Computed values

According to r2SCAN, the (001) facet of tetragonal NaLaThRuAsO2Te (#129) has a γ_surf of 0.2 J m-2.
At the PBEsol level, neutral iron on the cobalt site (14-fold site) in hexagonal FeCo5Ge3 (#193) (calculated in a cell of 36 atoms) shows a DOS near EF (about ±0.4 eV) of 1.030 states/eV per atom, an electron spin polarization in an energy window around EF of -29.31 %, a net μ_spin per cell of 19.22 μB and a max. atomic spin moment ms of 2.462 μB.
According to r2SCAN, monoclinic Y3Fe2Ni4 (#12) has an E_f of -0.2 eV/atom.
At the r2SCAN level, tetragonal MgMn2Pt3 (#123) shows a Drude plasma energy ħΩ_p of 3.55 eV, an rms band velocity at the Fermi level of 5.72 ×10⁵ m/s, a figure of merit ρ0λ of 24.1 ×10⁻¹⁶ Ω m², a plasma frequency along the direction where it is lowest of 3.26 eV, a largest principal value of ωp of 4.06 eV and a resistivity–mean free path product along the best axis of 17.9 ×10⁻¹⁶ Ω m².
According to r2SCAN, melilite-type Ba2MgGe2O7 (evaluated at temperature T = 600 K) has an a-axis κph within one 100 nm crystallite of 1.4 W/(m K), a b-axis lattice thermal conductivity of a single 100 nm grain of 1.4 W/(m K) and a phonon thermal conductivity in the c direction inside one 100 nm grain of 1.1 W/(m K).
At the SOGGA level, CdHg2ZnTe4 (I-4) (-0.8% biaxial strain in the (001) plane) shows an elastic strain energy of 0.654 meV atom⁻¹ and an average in-plane normal stress (+ tensile, − compressive) of -0.365 GPa.
At the r2SCAN level, MgAu6Ga (P4/mmm) (remark: metallic, and in good metals electrons carry most of the heat) shows a bulk/shear modulus ratio of 11.4, a longitudinal sound velocity of 3.04 km/s, a shear wave velocity of 0.85 km/s, an average sound velocity of 0.97 km/s, a T_Debye of 112 K and a κph,min of 0.40 W/(m K).
According to mBEEF, tetragonal MoVFeAl (#99) (in the MoMnFeAl lattice) has a net spin moment of 0.7 μ_B/atom.
According to r2SCAN, Sr2LaPtO6 (Fm-3m) has a CIELAB lightness L* of 38, an a* of 2, a b* value of -7 and a CIELAB chroma C* of 7.
According to r2SCAN, monoclinic Pd8GeSb2 (#12) has a maximum ρλ over the transport axes of 22.0 ×10⁻¹⁶ Ω m².
According to HSE06+SOC, holes in LaInTeO6 (P312) has a Seebeck coefficient at 300 K and a carrier concentration of 1e+18 cm⁻³ of 756 μV K⁻¹, a Seebeck coefficient at 300 K and a carrier concentration of 1e+19 cm⁻³ of 558 μV K⁻¹, a Seebeck coefficient at 300 K and a carrier concentration of 1e+20 cm⁻³ of 362 μV K⁻¹ and a Seebeck coefficient at 300 K and a carrier concentration of 1e+21 cm⁻³ of 183 μV K⁻¹.
At the PBEsol level, orthorhombic Ga3NPAs (#44) (in the Al3NPAs lattice) shows a softest optical mode frequency at q = 0 (negative if unstable) of 68.53 cm-1.
According to r2SCAN, hexagonal Mg2Hf3Pt3 (#193) has a hyperbolic bandwidth of 0.00 eV and a mean imaginary part of the interband dielectric function from 800 to 2500 nm of 37.
According to r2SCAN+rVV10, the (001) surface of Ge8Se7S (P-1) (ending in 4 Ge over 4 Se) has an energy per unit area to cleave the crystal of 31.6 meV Å⁻² and a mean in-plane tensile surface stress of 0.0 N/m.
At the HSE06 level, Si2SnGe (Cc) (-1% uniaxial strain along [001]) shows a volume of 24 Å^3/atom.
According to PBEsol, tetragonal CsRbPtCl4Br2 (#119) has a density of 4.452 g/cm^3, an average nearest-neighbor distance of 2.641 Å, an a-axis length of 7.318 Å, a c of 9.959 Å and an average of the 6 shortest interatomic distances from the Pt site of 2.374 Å.